First-principles data

Sr₂RhRuO₈ (space group P1); r2SCAN meta-GGA; hole mass m_h at 5° off the b-axis 11 m₀
FrMn(SeO₄)₂ (space group C2/m); r2SCAN+U; effective mass of holes in the b direction 3.8 m₀
C₈H₁₀K₂N₂Zn (space group C2/c); r2SCAN+rVV10; hole mass parallel to the c-axis 1.5 m₀; hole effective mass along a* 39 m₀; effective mass of holes in the b direction 46 m₀
stenonite (Sr₂Al(CO₃)F₅); r2SCAN meta-GGA; a-axis hole effective mass 2.5 m₀